Calculated properties

compound & symmetry & functional & magnetic moment [μB per formula unit] \\
\hline
defect chalcopyrite ZnGa2S4 & I-4 & PBE & 0.00 \\
Au$_2$Ga$_2$In & P6$_3$/mmc & r²SCAN & 0.00 \\